Calculated properties

Within PBE0, an Al_Zr-Va_O pair in ordered Hf0.5Zr0.5O2 in Pc (atomically ordered alloy) is found to have a (+/2+) defect level above the top of the valence band of 1.08 eV, a (0/+) defect level above the top of the valence band of 4.49 eV, a (-/0) defect level above the top of the valence band of 4.74 eV and a (3-/-) defect level above the top of the valence band of 5.94 eV. F_O in α-lithium orthoborate (atomic position 4e: 0.47, 0.14, 0.4) was studied in hybrid DFT (HSE06), where its (-/+) defect level above the top of the valence band equals 5.14 eV and its (-/+) defect level below the bottom of the conduction band equals 2.13 eV.